DFT (r2SCAN) predicts that SrMgIn (space group Pnma, #62) has an absorption cross section per particle volume (C_abs/V) for a small sphere immersed in water, 400 to 700 nm of 20 μm²/μm³ and an absorption cross section per particle volume (C_abs/V) for a small sphere immersed in water, 700 to 1350 nm of 5.5 μm²/μm³.
DFT (r2SCAN) gives SrZn2AlSn (space group I4mm) an absorption cross section per particle volume (C_abs/V) for a small sphere immersed in water, 400 to 700 nm of 11 μm²/μm³ and an absorption cross section per particle volume (C_abs/V) for a small sphere immersed in water, 700 to 1350 nm of 6.4 μm²/μm³.
DFT (r2SCAN) predicts that Sc4ZrRu5 (space group P4/mmm) has an absorption cross section per particle volume (C_abs/V) for a small sphere immersed in water, 400 to 700 nm of 13 μm²/μm³ and an absorption cross section per particle volume (C_abs/V) for a small sphere immersed in water, 700 to 1350 nm of 9.5 μm²/μm³.
DFT (r2SCAN) predicts that AlB2-type CaGa₂ has an absorption cross section per particle volume (C_abs/V) for a small sphere immersed in water, 400 to 700 nm of 16 μm²/μm³ and an absorption cross section per particle volume (C_abs/V) for a small sphere immersed in water, 700 to 1350 nm of 9.3 μm²/μm³.